[r²SCAN+rVV10] La2OI3 (space group C2/m): unit cell volume = 808.1 Å³, number of atoms in the cell = 24, volume per atom = 33.67 Å³
[SG4] BaPt2Au3 (space group No. 191): unit cell volume (6 atoms) = 121.5 Å³